Calculated properties

Crystal & Space group & Functional & Mean density of states in a window of roughly ±0.4 eV centred on E_F [states/eV per atom] \\
\hline
SrPd₂Ga & P6₃/mmc & SOGGA & 0.463 \\
CuAl₄ & C2/m & DFT-LDA & 0.354 \\